Within r2SCAN meta-GGA, IrCo₂ (space group Immm, No. 71) is found to have an energy above the hull (EAH) of 54 meV atom⁻¹, a cohesive energy of the solid of 5.47 eV/atom, a density of states at the Fermi level of 0.79 per eV per atom, an unenhanced Sommerfeld coefficient γ of 5.58 mJ/(mol K²), a crystal density of 13.87 g/cm³ and a SOC-corrected formation energy of 0.050 eV/atom.

CuTmB₅O₁₀ (space group Ibam, No. 72) was studied in r2SCAN meta-GGA, where its heat capacity C_v at 50 K equals 31 J/(mol K), its heat capacity C_v at 100 K equals 90 J/(mol K), its heat capacity C_v at 200 K equals 177 J/(mol K), its heat capacity C_v at 298 K equals 240 J/(mol K), its heat capacity C_v at 600 K equals 343 J/(mol K) and its heat capacity C_v at 1000 K equals 389 J/(mol K).